[r2SCAN+rVV10] C14H17N3 (P-1): m_e* at 25° from [10−1] = 4.9 mₑ, m_e* at 8° from [101] = 5.4 mₑ
[r2SCAN+rVV10] Li2AgVS4 (P-42m): electron effective mass in the ab plane = 2.9 mₑ, conduction-band effective mass along c = 5.9 mₑ
[r2SCAN+rVV10] C9H12Cl2N4 (P-1): effective mass of electrons at an angle of 14° to the crystallographic b axis = 3.6 mₑ, m_e* at 18° from the (100) plane normal = 13 mₑ
[r2SCAN meta-GGA] Cs3PmNb2O8 (P-3m1): electron effective mass in the ab plane = 0.75 mₑ, conduction-band effective mass along c = 2.1 mₑ